DFT results

Sc₂Ni (space group Fd-3m) was studied in r2SCAN, where its magnetic moment equals 0.00 μB/formula unit. Within r2SCAN, W3Fe3C (space group Fd-3m) is found to have a total magnetic moment per formula unit of 7.65 μB. Within HSE06+D3, defect chalcopyrite CdAl₂Te₄ is found to have a net magnetic moment of 0.00 μB per formula unit. Y₂FeC₂ (space group Pnma) was studied in r2SCAN, where its total spin moment equals 0.64 μB/formula unit. Li₂AgF₅ (space group C2/m) was studied in r2SCAN, where its net magnetic moment equals 0.00 μB/formula unit. Within PBEsol, Fe3Al4Si (space group P4/mmm) is found to have a net moment of 0.00 μB/formula unit. Within r2SCAN, ScNb₅C₆ (space group C2/m) is found to have a net moment per formula unit of 0.00 μB. Within r2SCAN+U, SnV₃O₈ (space group Cm) is found to have a total spin moment per formula unit of 3.0 μB. LiTlCl₄ (space group P2₁/c) was studied in r2SCAN+rVV10, where its total spin moment equals 0.00 μB per formula unit. VCl3 (space group R-3) was studied in r2SCAN-L, where its net moment equals 2.0 μB/formula unit. CdGa₄Sb₄Se (space group Pmn2₁) was studied in r2SCAN+rVV10, where its total spin moment per formula unit equals 0.00 μB. Zr₂RuCo (space group R-3m) was studied in HSE06 (remark: not the ground state), where its total spin moment equals 0.00 μB per formula unit. Within r2SCAN+rVV10, Ni₃In₂S₂ shandite is found to have a total spin moment per formula unit of 0.00 μB. LiPd₂Cu (space group Fm-3m) was studied in PBE, where its magnetic moment equals 0.00 μB per formula unit. Within HSE06, CaZrGeO₅ (space group P-1) is found to have a magnetic moment of 0.00 μB/formula unit. SmLu₃Al₂O₉ (space group P2₁/c) was studied in r2SCAN (remark: 4f moments left out), where its net moment equals 0.00 μB/formula unit. Within r2SCAN, Re₅OsC₂ (space group P-3m1) is found to have a total magnetic moment of 0.00 μB per formula unit. Zn₃Mn₃O₈ (space group C2/m) was studied in r2SCAN+U, where its total magnetic moment equals 11.00 μB/formula unit. Within r2SCANh, LaTiSbO₆ (space group P312) is found to have a total magnetic moment per formula unit of 0.00 μB. Ag3TaSe4 (space group P-43m) was studied in r2SCAN+rVV10, where its total magnetic moment equals 0.00 μB/formula unit. Within HSE06, RhNi₄ (space group I4/mmm) is found to have a total magnetic moment of 4.59 μB per formula unit. Within r2SCAN, SrNbS₂ (space group C2/c) is found to have a total magnetic moment of 0.00 μB/formula unit. Heusler NbCo₂Al (space group Fm-3m) was studied in PBEsol, where its total spin moment equals 1.99 μB/formula unit. cadmium pyroborate (space group P-1) was studied in r2SCAN+rVV10, where its magnetic moment per formula unit equals 0.00 μB. Within r2SCAN, Sc5As4Te (space group Immm) is found to have a magnetic moment of 0.00 μB/formula unit. Y₄Sb₃O (space group C2/m) was studied in r2SCAN, where its net magnetic moment equals 0.00 μB per formula unit. BiIn₃S₆ (space group P2₁/m) was studied in r2SCAN+rVV10, where its total magnetic moment equals 0.00 μB/formula unit. Within r2SCAN+rVV10, LiSb₄Se₄S₄ (space group F-43m) is found to have a total magnetic moment of 0.00 μB per formula unit. EuMn₂P₂ (space group P-3m1) was studied in r2SCAN, where its magnetic moment equals 0.00 μB/formula unit. Within r2SCAN+rVV10, Hf₄ON₄ (space group Cm) is found to have a magnetic moment of 0.00 μB/formula unit. Within PBE, Pd₃O₄ (space group Pm-3n) is found to have a magnetic moment of 0.57 μB per formula unit. RhCu₇ (space group Fm-3m) was studied in r2SCAN, where its magnetic moment equals 0.00 μB per formula unit.